First-principles data

We ran r2SCAN+U on monoclinic Mn2CuCaBa2F14 (#15) and found that its conventional cell volume is 1094 Å³, its number of formula units Z is 4 and its volume per atom is 13.67 Å³.
We ran GGA-PBEsol on AlB2-type yttrium diboride and found that its conventional cell volume (3 atoms) is 35.47 Å³.